Calculated properties

We ran r2SCAN+rVV10 on Si(NH2)N [#29] and found that its total magnetic moment is 0.00 μB/formula unit.

We ran r2SCAN meta-GGA on K3IrCl6 [#14] and found that its magnetic moment per formula unit is 0.00 μB.